Simulation summary

Formula	Case	Theory	Density of states N(E) averaged over approximately E<sub>F</sub> ± 0.4 eV [states/eV per atom]
CsCl-type RuV	Cu incorporated on the vanadium sublattice, 1 in every 16 substituted	r²SCAN	1.224